DFT results

Q: What does r2SCAN+rVV10 give for the tetragonal BaSrTi2O6 (110) [perovskite (100)]/monoclinic Al2O3 (100) interface?
A: The separation work is 2.06 J/m², the minimum atom–atom distance between film and substrate is 1.93 Å and the interface dipole potential is -0.595 eV.